Simulation summary

Formula & Symmetry & Functional & Result \\
\hline
NiAs-type BaO & P63/mmc & r²SCAN+SOC & unit cell volume 82.14 Å³; number of atoms in the cell 4 \\
SnPb2TeO4Br2 & Amm2 & DFT (PBEsol) & unit cell volume 392.1 Å³; number of formula units Z 2; volume per atom 19.61 Å³ \\
Al$_{9}$Nb$_{4}$NiRu$_{2}$ & P4mm & PET-OMat-S (machine-learned potential) & conventional cell volume (Z = 1) 247.6 Å³ \\
Cr$_{6}$Ta$_{7}$ & R$\bar{3}$m & DFT (r2SCAN) & volume of the unit cell (hexagonal axes, Z = 3) 594.4 Å³ \\
AgCaZn & C2/m & OFR2 & cell volume 254.3 Å³; number of formula units Z 4 \\
IrS$_{5}$Tm$_{7}$ & Cmc2$_{1}$ & DFT (r2SCAN) & volume of the conventional unit cell (52 atoms) 1102 Å³ \\
Ca$_{2}$InO$_{6}$Sb & C2/m & DFT (r2SCAN) & unit-cell volume 252.8 Å³; number of formula units Z 2 \\
F$_{6}$FeSc & R$\bar{3}$ & MACE-MPA-0 (machine-learned potential) & unit cell volume (hexagonal axes) 367.1 Å³; number of formula units Z 3 \\